| crystal | symmetry | functional | mean atomic volume [Å³ per atom] |
|---|---|---|---|
| rhombohedral TiSb₃S₈ | R-3m | r²SCAN+rVV10 | 22.9 |